First-principles data

compound, space group, case, functional, result
Cu2InSn, Amm2, -, r2SCAN meta-GGA, resistivity times mean free path along worst axis 12.1 ×10⁻¹⁶ Ω m²
Mg2STe, "Pmn21, no. 31", at 1.5 gigapascals, HSE06 hybrid DFT, theoretical band gap 2.83 eV